First-principles data

[PBEsol] Pd5Mn [Cmmm]: magnetic moment = 0.8 μB/atom
[r2SCAN+rVV10] C₁₂H₃₆AgBiI₁₂N₄ [P-1]: electron mass (at 2° from a) = 0.72 m_e, electron mass (along b) = 4.0 m_e, electron mass (normal to the ab plane) = 14 m_e